Computed values

AuBaSScSe2 (space group Cmcm)
functional: r2SCAN
calculated band gap: 1.13 eV

LuMoO4 (space group C2/c)
functional: r²SCAN+U
calculated band gap: 1.20 eV

As4BeCdGe2 (space group I-4)
functional: HSE06
calculated band gap: 1.02 eV

C2HfNb (space group R-3m)
functional: PBEsol
calculated band gap: 0.00 eV

rubidium germanium bromide (space group Pna2_1)
functional: HSE06
calculated band gap: 2.52 eV
observed: RbGeBr3 (perovskite): band gap 2.74 eV

S4V2Zn (space group Ima2)
functional: HSE06
calculated band gap: 1.40 eV

Au2CuNi3Sn2 (space group Pm), +2.4% strain along the [100] axis, no transverse cell relaxation
functional: r²SCAN+SOC
calculated band gap: 0.00 eV

K2AlH5 (space group P4/mmm)
functional: N12
calculated band gap: 2.50 eV